BaSn2Te3 in Pmc2_1, No. 26
functional: r²SCAN+rVV10
formation energy: -0.84 eV/atom

C3Si5Ge8 in R3m
functional: HSE06 hybrid DFT
remark: doubtful: it includes the strain energy of another functional's geometry
formation energy: 0.47 eV/atom

BeMgGe2As4 in I-42m, No. 121
functional: DFT (PBEsol)
formation energy: -0.15 eV/atom

Ga7NSb6 in R3m, No. 160
functional: DFT-LDA
remark: doubtful: it includes the strain energy of another functional's geometry
formation energy: 0.02 eV/atom

(NbxMo1−x)2O5 (x = 0.9375) in C2/c, No. 15, random substitutional alloy
functional: r2SCAN meta-GGA
formation energy: -2.83 eV/atom

Tl2Cd2(SO4)3 in P213
functional: HSE06 hybrid DFT
formation energy: -1.41 eV/atom

Ti4RuAu in P4/mmm, No. 123
functional: vdW-DF-cx
remark: doubtful: it includes the strain energy of another functional's geometry
formation energy: -0.44 eV/atom

C3H12AlN in R3m, No. 160
functional: DFT-LDA
remark: doubtful: it includes the strain energy of another functional's geometry
formation energy: -0.20 eV/atom

CrRuO5 in P4/n, No. 85
functional: HSE06+D3
formation energy: -1.14 eV/atom

Ga2AlN2As in Imm2
functional: HSE06 hybrid DFT
remark: doubtful: it includes the strain energy of another functional's geometry
formation energy: -0.46 eV/atom

LiInTe2 in P3m1, No. 156
functional: PET-OMat-S (machine-learned potential)
formation energy: -0.52 eV/atom

HfTi5Sn3 in P6_3/mcm, No. 193
functional: r2SCAN meta-GGA
formation energy: -0.38 eV/atom

Al2CrO5 in C2/c, No. 15
functional: r²SCAN+U
formation energy: -2.85 eV/atom

Mg6FeVO8 in Cmmm
functional: r²SCAN+U
formation energy: -2.71 eV/atom

SmMn2O5 in Pbam, No. 55
functional: r²SCAN+U
formation energy: -2.65 eV/atom

RaHf(PO4)2 in C2/m, No. 12
functional: r2SCAN meta-GGA
formation energy: -3.09 eV/atom

ScFe3 in R-3m
functional: r2SCAN meta-GGA
formation energy: -0.09 eV/atom

MoPd2 in Cmcm, No. 63
functional: SOGGA
remark: doubtful: it includes the strain energy of another functional's geometry
formation energy: -0.13 eV/atom

C6H7BrN2O3Pb in P2_1/c, No. 14
functional: r²SCAN+rVV10
formation energy: -0.47 eV/atom

CoAl7 in Fm-3m, No. 225
functional: HSE06 hybrid DFT
remark: doubtful: it includes the strain energy of another functional's geometry
formation energy: 0.03 eV/atom

Zr5RuSb3 in P63/mcm
functional: r2SCAN meta-GGA
formation energy: -0.72 eV/atom

Sr8ZrTi6TeO24 in P1, No. 1
functional: r²SCANh
formation energy: -3.27 eV/atom

LaPt3Ge2 in C2/m, No. 12
functional: r2SCAN meta-GGA
formation energy: -0.92 eV/atom

SrAuSi3 in I4mm, No. 107
functional: BLYP
formation energy: -0.25 eV/atom